First-principles data

rhombohedral gallium fluoride, interstitial H atom by r2SCAN with HSE06 band edges (remark: further charges may be stable) => (+1/-1) CTL above the VBM 6.76 eV, (+1/-1) CTL below the CBM 0.98 eV
C12H18Br4 (Cc), Se substituting for Br, site 4a at 0.29 0.46 0.64 by r2SCAN+rVV10 with HSE06 band edges => (+1/0) CTL above the VBM 0.25 eV, (+1/0) CTL below the CBM 5.11 eV, (0/-1) CTL above the VBM 2.81 eV, (0/-1) CTL below the CBM 2.55 eV
alpha-aluminum fluoride (R-3c), O substituting for F by r2SCAN with HSE06 band edges => (+1/0) CTL above the VBM 1.89 eV, (+1/0) CTL below the CBM 8.62 eV, (0/-1) CTL above the VBM 5.23 eV, (0/-1) CTL below the CBM 5.28 eV
glassy Al–Si–O (25 at.% Al, 12.5 at.% Si and 62.5 at.% O), C substituting for O, mean over sites by DFT-r2SCAN (remark: the same calculation in HSE06 failed its lab check; a learned potential made the glass) => (+2/-1) CTL above the VBM 1.89 eV
C9H10N4S2 (P-1), C vacancy, site 2i at 0.09 0.72 0.44 by DFT-HSE06 => (0/-1) CTL above the VBM 2.97 eV, (0/-1) CTL below the CBM 1.23 eV
kesterite-type copper magnesium tin selenide, Cu vacancy, site 2c at 0 0.5 0.25 by DD-RSH-CAM => (0/-1) CTL above the VBM 0.05 eV, (0/-1) CTL below the CBM 1.30 eV
Ag2ZnSiSe4 (I-4), Ag on Zn's site by r2SCAN with HSE06 band edges => (0/-1) CTL above the VBM 0.34 eV, (0/-1) CTL below the CBM 1.63 eV
BaSi7N10 (Pc), interstitial N by r2SCAN with HSE06 band edges => (-1/-3) CTL above the VBM 3.60 eV, (-1/-3) CTL below the CBM 1.67 eV
defect chalcopyrite zinc gallium telluride, Te antisite on the Ga site, site 2c at 0 0.5 0.25 by r2SCAN+rVV10 with HSE06 band edges => (-2/-3) CTL above the VBM 1.74 eV, (-2/-3) CTL below the CBM 0.06 eV
indium aluminum arsenide In2AlAs3 (I-4m2), Si substituting for Al by DFT-HSE06 => (+1/0) CTL above the VBM 1.12 eV, (+1/0) CTL below the CBM 0.00 eV
amorphous Si2N2O, interstitial Ni, mean over sites by DFT-HSE06 (remark: this method failed its lab check in oxides; a learned potential made the glass) => (+2/+1) CTL above the VBM 0.68 eV, (+2/+1) CTL below the CBM 4.00 eV, (+1/0) CTL above the VBM 2.69 eV, (+1/0) CTL below the CBM 1.99 eV
SrAl2GeO6 (C2/c), Sr vacancy by DFT-HSE06 (remark: further charges may be stable) => (0/-1) CTL above the VBM 1.01 eV, (0/-1) CTL below the CBM 4.60 eV, (-1/-2) CTL above the VBM 1.22 eV, (-1/-2) CTL below the CBM 4.39 eV